compound; symmetry; case; experiment; method; remark; result
amorphous Si92Y8 oxide; -; -; -; r2SCAN with HSE06's shift; a learned potential made the glass; "calculated Tauc band gap 6.979 eV; refractive index (633 nm) 1.511"
tetragonal germanium dioxide (100) with a tetragonal niobium phosphide (001) overlayer; -; -; -; r2SCAN+rVV10 with HSE06 band edges; this method failed a lab check: a barrier's change between two metals on one substrate; "Schottky barrier Φn 0.0370 eV; Schottky barrier Φp 3.71 eV"
Ca2Ir4ZnSi3; P-4m2; -; -; r2SCAN; -; "principal EFG component Vzz at the Ca site 1.13 ×10²¹ V/m²; (Vxx − Vyy)/Vzz at the Ca site 0.35; modulus of the calcium nuclear quadrupole coupling e²Qq/h 1.12 MHz; highest Ca NQR frequency 0.236 MHz; principal EFG component Vzz at the Zn site 0.64 ×10²¹ V/m²; (Vxx − Vyy)/Vzz at the Zn site 0.00"
Zn3Cr4(PO4)6; P-1; -; -; r2SCAN+U; -; calculated electronic band gap 2.85 eV
Cu2MgSiSe4; I-42m; -; -; r2SCAN+rVV10; -; "modulus of elasticity in shear 26 GPa; Young's modulus of elasticity 69 GPa"
Ag4CdHgSn2S4Se4; P1; external pressure of 3 GPa; -; HSE12s; -; calculated Eg (direct) 1.052 eV
Sr2Pt3AgGe4; C222; -; -; MS1; -; electronic DOS in a window of about ±0.4 eV centered on the Fermi energy 0.444 states/eV per atom
monoclinic SrBi2O4(100)/cubic lithium fluoride (100) stack; -; -; -; r2SCAN+rVV10; -; "work of separation 0.244 J/m²; shortest film–substrate distance 2.35 Å; interface dipole Δ -0.0963 eV"
SrPd2In (10-13); P63/mmc; -; -; r2SCAN; -; electron work function 3.47 eV
phosphoric acid (H3PO4); P21/c; -; formation enthalpy = -1279 kJ/mol (monoclinic); SCAN; -; enthalpy of formation -1.64 eV atom⁻¹
Y2ScPtAu2In3; Amm2; -; -; r2SCAN; -; ρλ figure of merit along the worst transport axis 42.3 ×10⁻¹⁶ Ω m²
KTl2MnCl6; P-1; -; -; r2SCAN+U+rVV10; -; "effective mass of holes at 14° to the ac-plane normal 1.1 m_0; mh* (18° from a) 7.0 m_0; hole effective mass at 12° from the c axis 14 m_0"
CsNdHgSe3 (011); Cmcm; -; -; r2SCAN; -; surface formation energy 0.33 J/m²
Sc4Ni2Ga5; P2/m; -; -; r2SCAN; -; density of electronic states at εF 0.53 per eV per atom
Ba2Pt4CuSn3; P-4m2; -; -; r2SCAN; -; "ε″ (interband, 3 eV) 8.2; ε″ (interband, 5 eV) 6.0"
BaCo2(PO4)2; P-3; -; -; r2SCAN+U; -; maximum sphere-projected spin moment 2.50 μB